Task: estimate the r²SCAN result for ScTi3 (space group P63/mmc, no. 194).
Answer: E above hull 75 meV atom⁻¹, E_coh 4.45 eV/atom, density of states at the Fermi level 0.86 per eV per atom, Sommerfeld constant without mass enhancement 8.12 mJ/(mol K²) and mass density 4.15 g cm⁻³

Task: estimate the r²SCAN result for CaAu8In2 (space group C2/m, no. 12).
Answer: E above hull 64 meV atom⁻¹, E_coh 3.40 eV/atom, density of states at the Fermi level 0.25 per eV per atom, Sommerfeld constant without mass enhancement 6.4 mJ/(mol K²), mass density 14.66 g cm⁻³ and heat of formation with spin-orbit effects included -0.281 eV/atom

Q: What does r²SCAN+rVV10 give for BaAg2U2S7 (space group I4/mmm, no. 139)?
A: The E above hull is 25 meV atom⁻¹, the E_coh is 4.88 eV/atom, the density of states at the Fermi level is 0.14 per eV per atom, the Sommerfeld constant without mass enhancement is 4.0 mJ/(mol K²), the mass density is 6.20 g cm⁻³ and the heat of formation with spin-orbit effects included is -1.381 eV/atom.

Q: What does r²SCAN give for SrCu2AgSb2 (space group P-3m1, no. 164)?
A: The E above hull is 87 meV atom⁻¹, the E_coh is 3.28 eV/atom, the density of states at the Fermi level is 0.48 per eV per atom, the Sommerfeld constant without mass enhancement is 6.78 mJ/(mol K²), the mass density is 7.07 g cm⁻³ and the heat of formation with spin-orbit effects included is -0.353 eV/atom.

Task: estimate the r²SCAN result for Zr3Zn11 (space group Immm, no. 71).
Answer: E above hull 14 meV atom⁻¹, E_coh 2.66 eV/atom, density of states at the Fermi level 0.47 per eV per atom, Sommerfeld constant without mass enhancement 15.7 mJ/(mol K²) and mass density 7.46 g cm⁻³

Task: estimate the r²SCAN result for CaPt3Ga4 (space group P4/mmm, no. 123).
Answer: E above hull 45 meV atom⁻¹, E_coh 4.60 eV/atom, density of states at the Fermi level 0.42 per eV per atom, Sommerfeld constant without mass enhancement 8.00 mJ/(mol K²), mass density 10.16 g cm⁻³ and heat of formation with spin-orbit effects included -0.771 eV/atom

Q: What does r²SCAN give for Ba5MgAg4 (space group P4/mmm)?
A: The E above hull is 42 meV atom⁻¹, the E_coh is 2.52 eV/atom, the density of states at the Fermi level is 0.92 per eV per atom, the Sommerfeld constant without mass enhancement is 21.8 mJ/(mol K²) and the mass density is 5.35 g cm⁻³.

Q: What does r²SCAN+U give for Mg30AlVO32 (space group P4/mmm, no. 123)?
A: The E above hull is 58 meV atom⁻¹, the density of states at the Fermi level is 0.03 per eV per atom, the Sommerfeld constant without mass enhancement is 3.8 mJ/(mol K²) and the mass density is 3.64 g cm⁻³.

Task: estimate the r²SCAN result for CaNiSi (space group P213, no. 198).
Answer: E above hull 13 meV atom⁻¹, E_coh 4.38 eV/atom, density of states at the Fermi level 0.20 per eV per atom, Sommerfeld constant without mass enhancement 1.44 mJ/(mol K²) and mass density 3.71 g cm⁻³

Q: What does r²SCAN give for LaMnAl11 (space group C2/m, no. 12)?
A: The E above hull is 16 meV atom⁻¹, the E_coh is 3.80 eV/atom, the density of states at the Fermi level is 0.41 per eV per atom, the Sommerfeld constant without mass enhancement is 12.5 mJ/(mol K²) and the mass density is 3.64 g cm⁻³.

Q: What does r²SCAN give for Ba6AgZn2 (space group Immm)?
A: The E above hull is 50 meV atom⁻¹, the E_coh is 2.11 eV/atom, the density of states at the Fermi level is 0.69 per eV per atom, the Sommerfeld constant without mass enhancement is 14.58 mJ/(mol K²) and the mass density is 4.47 g cm⁻³.

Q: What does r²SCAN give for Ba8RhPtAu2 (space group P2/m, no. 10)?
A: The E above hull is 0.0 meV atom⁻¹, the E_coh is 3.39 eV/atom, the density of states at the Fermi level is 0.47 per eV per atom, the Sommerfeld constant without mass enhancement is 13.4 mJ/(mol K²), the mass density is 5.44 g cm⁻³ and the heat of formation with spin-orbit effects included is -0.519 eV/atom.

Task: estimate the r²SCAN result for Ca4PdSn (space group C2/c, no. 15).
Answer: E above hull 78 meV atom⁻¹, E_coh 3.19 eV/atom, density of states at the Fermi level 0.51 per eV per atom, Sommerfeld constant without mass enhancement 7.20 mJ/(mol K²), mass density 3.46 g cm⁻³ and heat of formation with spin-orbit effects included -0.575 eV/atom

Task: estimate the r²SCAN result for Hf5Fe4Ir (space group P4/mmm).
Answer: E above hull 77 meV atom⁻¹, E_coh 6.08 eV/atom, density of states at the Fermi level 0.34 per eV per atom, Sommerfeld constant without mass enhancement 8.1 mJ/(mol K²), mass density 13.67 g cm⁻³ and heat of formation with spin-orbit effects included -0.331 eV/atom

Task: estimate the r²SCAN result for MnAgAu2 (space group P4/mmm).
Answer: E above hull 27 meV atom⁻¹, E_coh 3.44 eV/atom, density of states at the Fermi level 0.31 per eV per atom, Sommerfeld constant without mass enhancement 2.96 mJ/(mol K²), mass density 13.59 g cm⁻³ and heat of formation with spin-orbit effects included -0.207 eV/atom

Q: What does r²SCAN give for Au2ZnIn (space group P4mm, no. 99)?
A: The E above hull is 74 meV atom⁻¹, the E_coh is 2.86 eV/atom, the density of states at the Fermi level is 0.24 per eV per atom, the Sommerfeld constant without mass enhancement is 2.24 mJ/(mol K²), the mass density is 12.91 g cm⁻³ and the heat of formation with spin-orbit effects included is -0.186 eV/atom.

Task: estimate the r²SCAN result for SrHfP2 (space group R-3m).
Answer: E above hull 0.0 meV atom⁻¹, E_coh 5.13 eV/atom, density of states at the Fermi level 0.09 per eV per atom, Sommerfeld constant without mass enhancement 0.88 mJ/(mol K²), mass density 5.99 g cm⁻³ and heat of formation with spin-orbit effects included -1.399 eV/atom

Q: What does r²SCAN give for ordered IrSn0.75Ge0.25 (space group Pm, no. 6)?
A: The E above hull is 45 meV atom⁻¹, the E_coh is 5.51 eV/atom, the density of states at the Fermi level is 0.36 per eV per atom, the Sommerfeld constant without mass enhancement is 1.68 mJ/(mol K²), the mass density is 13.46 g cm⁻³ and the heat of formation with spin-orbit effects included is -0.214 eV/atom.

Q: What does r²SCAN give for YFeNi (space group Imma, no. 74)?
A: The E above hull is 99 meV atom⁻¹, the E_coh is 4.63 eV/atom, the density of states at the Fermi level is 0.73 per eV per atom, the Sommerfeld constant without mass enhancement is 5.16 mJ/(mol K²) and the mass density is 7.00 g cm⁻³.

Q: What does r²SCAN+rVV10 give for Nd2Te5 (space group Cmcm, no. 63) (remark: 4f levels left out)?
A: The E above hull is 1 meV atom⁻¹, the density of states at the Fermi level is 0.16 per eV per atom, the Sommerfeld constant without mass enhancement is 2.73 mJ/(mol K²), the mass density is 7.08 g cm⁻³ and the heat of formation with spin-orbit effects included is -1.300 eV/atom.

Q: What does r²SCAN give for PtGaCrO6 (space group P42nm, no. 102)?
A: The E above hull is 37 meV atom⁻¹, the E_coh is 4.72 eV/atom, the density of states at the Fermi level is 0.08 per eV per atom, the Sommerfeld constant without mass enhancement is 1.62 mJ/(mol K²), the mass density is 7.60 g cm⁻³ and the heat of formation with spin-orbit effects included is -1.506 eV/atom.

Q: What does r²SCAN give for Li4Cu3AcF12 (space group Im-3, no. 204)?
A: The E above hull is 29 meV atom⁻¹, the E_coh is 4.45 eV/atom, the density of states at the Fermi level is 0.76 per eV per atom, the Sommerfeld constant without mass enhancement is 36.0 mJ/(mol K²) and the mass density is 5.29 g cm⁻³.

Task: estimate the r²SCAN result for antiperovskite Y3InC.
Answer: E above hull 0.0 meV atom⁻¹, E_coh 5.17 eV/atom, density of states at the Fermi level 0.07 per eV per atom, Sommerfeld constant without mass enhancement 0.80 mJ/(mol K²) and mass density 5.49 g cm⁻³

Task: estimate the r²SCAN result for Ru2ZnSn (space group Fm-3m, no. 225).
Answer: E above hull 74 meV atom⁻¹, E_coh 4.39 eV/atom, density of states at the Fermi level 0.86 per eV per atom, Sommerfeld constant without mass enhancement 8.08 mJ/(mol K²), mass density 10.75 g cm⁻³ and heat of formation with spin-orbit effects included -0.054 eV/atom

Q: What does r²SCAN give for Ni5Pt2Cu2 (space group C2/m)?
A: The E above hull is 55 meV atom⁻¹, the E_coh is 4.76 eV/atom, the density of states at the Fermi level is 0.94 per eV per atom, the Sommerfeld constant without mass enhancement is 19.89 mJ/(mol K²), the mass density is 12.53 g cm⁻³ and the heat of formation with spin-orbit effects included is -0.042 eV/atom.

Q: What does r²SCAN give for ordered HfIn0.8Al0.2 (space group P4/mmm, no. 123)?
A: The E above hull is 14 meV atom⁻¹, the E_coh is 4.79 eV/atom, the density of states at the Fermi level is 0.56 per eV per atom, the Sommerfeld constant without mass enhancement is 2.64 mJ/(mol K²), the mass density is 11.01 g cm⁻³ and the heat of formation with spin-orbit effects included is -0.288 eV/atom.

Q: What does r²SCAN give for SrPdSn6 (space group Amm2, no. 38)?
A: The E above hull is 143 meV atom⁻¹, the E_coh is 3.41 eV/atom, the density of states at the Fermi level is 0.43 per eV per atom, the Sommerfeld constant without mass enhancement is 8.16 mJ/(mol K²), the mass density is 7.00 g cm⁻³ and the heat of formation with spin-orbit effects included is -0.223 eV/atom.

Task: estimate the r²SCAN result for MnPd4Al (space group C2/m, no. 12).
Answer: E above hull 31 meV atom⁻¹, E_coh 4.48 eV/atom, density of states at the Fermi level 0.31 per eV per atom, Sommerfeld constant without mass enhancement 4.38 mJ/(mol K²) and mass density 9.62 g cm⁻³

Q: What does r²SCAN give for YPd7Te2 (space group I4/mmm)?
A: The E above hull is 42 meV atom⁻¹, the E_coh is 4.25 eV/atom, the density of states at the Fermi level is 0.47 per eV per atom, the Sommerfeld constant without mass enhancement is 11.2 mJ/(mol K²), the mass density is 9.61 g cm⁻³ and the heat of formation with spin-orbit effects included is -0.506 eV/atom.

Q: What does r²SCAN give for Sr2Pd5P2 (space group P4/mmm, no. 123)?
A: The E above hull is 140 meV atom⁻¹, the E_coh is 4.19 eV/atom, the density of states at the Fermi level is 0.36 per eV per atom, the Sommerfeld constant without mass enhancement is 7.56 mJ/(mol K²) and the mass density is 7.91 g cm⁻³.

Q: What does r²SCAN give for ordered Hf0.75Zr0.25Ru (space group Pmmm, no. 47)?
A: The E above hull is 2 meV atom⁻¹, the E_coh is 7.07 eV/atom, the density of states at the Fermi level is 0.18 per eV per atom, the Sommerfeld constant without mass enhancement is 0.86 mJ/(mol K²), the mass density is 12.61 g cm⁻³ and the heat of formation with spin-orbit effects included is -0.832 eV/atom.

Task: estimate the r²SCAN result for SrGaSn (space group P3m1, no. 156).
Answer: E above hull 32 meV atom⁻¹, E_coh 3.23 eV/atom, density of states at the Fermi level 0.37 per eV per atom, Sommerfeld constant without mass enhancement 2.61 mJ/(mol K²), mass density 5.30 g cm⁻³ and heat of formation with spin-orbit effects included -0.604 eV/atom